HSE06 hybrid DFT predicts that Cu3WO6 (space group Pa-3) has a volume of the conventional unit cell (80 atoms) of 947.2 Å³.
r2SCAN+D3(BJ) gives ordered ZnSe0.5S0.25Te0.25 (space group Pm, No. 6) a volume of the conventional unit cell of 181.8 Å³, a number of atoms in the cell of 8 and a volume per atom of 22.73 Å³.